Computed values

Calculations on CCsN in Pmmn, No. 59 with r2SCAN+D4 yield a cell volume V (6 atoms) of 186.3 Å³.
With PET-OMAD-S (machine-learned potential), we obtain for GeO₈SiZr₂ in I4̄m2, No. 119 a cell volume V of 271.5 Å³ and a number of formula units Z of 2.
Calculations on CGe₆Sn in Cm, No. 8 with PBEsol yield a cell volume V of 333.1 Å³ and a number of formula units Z of 2.
Calculations on O₂Zr in P4₂/nmc, No. 137 with PBEsol yield a cell volume V of 66.06 Å³ and a number of formula units Z of 2.
With HSE06, we obtain for CdS₂SeSn₂ in P3m1, No. 156 a cell volume V (Z = 1) of 146.1 Å³.
With PBEsol, we obtain for Cs2Rb2NiPdSe4 in Pmm2 a cell volume V of 292.5 Å³, a number of atoms in the cell of 10 and a volume per atom of 29.25 Å³.
With r2SCAN, we obtain for Y3Fe4Si4 in I-43m a cell volume V (Z = 2) of 375.5 Å³ and a volume per atom of 17.07 Å³.
With PBE0, we obtain for fergusonite NbO₄Sm a cell volume V of 309.1 Å³ and a number of formula units Z of 4.
With r2SCAN+rVV10, we obtain for F₁₂PdSb₂ in R3̄, No. 148 a cell volume V (hexagonal axes, 45 atoms) of 599.4 Å³.
With SevenNet-l3i5 (machine-learned potential), we obtain for R-phase BiFeO₃ a cell volume V (hexagonal axes, Z = 6) of 388.1 Å³.
Calculations on O₄SeTi in Pna2₁, No. 33 with r2SCAN+rVV10 yield a cell volume V of 293.8 Å³ and a number of atoms in the cell of 24.
Calculations on Na₂O₁₂P₄Sr in P4/nbm, No. 125 with r2SCAN yield a cell volume V (Z = 2) of 484.1 Å³.
With PBEsol0+SOC, we obtain for Pb3SnS4 in R-3m a cell volume V (hexagonal axes) of 600.1 Å³ and a number of atoms in the cell of 24.
Calculations on MoN₅Zr₃ in Pmc2₁, No. 26 with r2SCAN yield a cell volume V of 422.6 Å³ and a number of atoms in the cell of 36.
With vdW-DF2, we obtain for Ba₂N in P4/nmm, No. 129 a cell volume V (6 atoms) of 279.4 Å³.
With SevenNet-l3i5 (machine-learned potential), we obtain for AlGaO₃ in R32, No. 155 a cell volume V (hexagonal axes) of 281.6 Å³ and a number of atoms in the cell of 30.